Crystal & Symmetry & Case & Method & Remark & Result \\
\hline
La3SiTe2 & Fddd & - & r2SCAN+rVV10 & - & V_zz(Si) 0.25 ×10²¹ V/m²; electric field gradient asymmetry η at the silicon nucleus 0.04 \\
In4P3As & R3m & - & r²SCAN & doubtful & in-plane (⊥ c) lattice thermal conductivity at room temperature 33.38 W/(m·K) \\
PmTmCl3 & C2/m & - & r2SCAN+rVV10 shifted to the HSE06 gap & 4f levels left out & computed absorption onset relative to the band gap 0.18 eV; photon energy hν at the 10 per micron onset of direct absorption 1.47 eV; direct optical absorption coefficient α at λ = 589 nm 30 per μm; ideal solar cell efficiency for a 0.5 μm thick absorber with direct absorption only 27.5 % \\
Nd2Br5 & P21/m & - & r2SCAN+rVV10 & - & electron DOS mass m_de 2.2 mₑ; effective density of states for electrons at room temperature 8.2e+19 cm^-3; CB1–CB2 separation within the CBM spin channel 0.00 eV; m_h* 9.1 mₑ; valence band DOS mass 8.7 mₑ; valence-band effective DOS at room temperature 6.5e+20 cm^-3 \\
RbB4CN3 & Pmma & neutral nitrogen vacancy, under nitrogen-rich conditions & r²SCAN & - & defect formation energy 7.07 eV \\
calcium dodecahydro-closo-dodecaborate & C2/c & calcium vacancy & r2SCAN with HSE06 band edges & further charges may be stable & (0/2-) transition level above the valence band 2.73 eV; (0/2-) transition level below the conduction band 3.65 eV \\
YBi2IrO8 & Cmmm & - & r²SCAN & - & D(E_F) with spin-orbit interaction 0.26 per eV per atom \\
Fe2O2(TeO3) & P21/c & at T = 300 K & r2SCAN+U & - & phonon frequency below which 50% of the heat is carried for a grain size of 100 nm 61 cm^-1; phonon frequency below which 90% of the heat is carried for a grain size of 100 nm 231 cm^-1 \\
glassy cobalt-iron-tantalum-phosphorus (44 at.% Co, 16 at.% Fe, 15 at.% Ta and 25 at.% P) & - & - & r²SCAN & a learned potential made the glass & material density 9.66 g/cc \\
SrMgNiGe2 & I-4m2 & - & r²SCAN & - & N(E_F) 0.45 per eV per atom \\
Y2AlTeSeBr3Cl2 & C2 & - & r²SCAN & - & net magnetic moment μ 0.00 μ_B/atom \\
NaZnZr2F11 & C2/m & - & HSE & - & electronic dielectric constant 2.13; refractive index (RI) 1.46; birefringence 0.016; reflectivity below the band gap 0.035; electronic polarizability 13.9 Å³ per formula unit \\